Computed values

Compound; Space group; Theory; Result
NaRhPtBi; F-43m; MACE-MPA-0 (machine-learned potential); "unit cell volume 294.7 Å³; number of formula units Z 4"
Sn2Pb2GeSTe4; Imm2; SevenNet-l3i5 (machine-learned potential); conventional cell volume (20 atoms) 640.5 Å³
ScTeSe; P1; PET-OMat-S (machine-learned potential); "cell volume 147.3 Å³; number of formula units Z 2"
Y4GaSe3; I4/mmm; DFT (r2SCAN); volume of the conventional unit cell (32 atoms) 781.8 Å³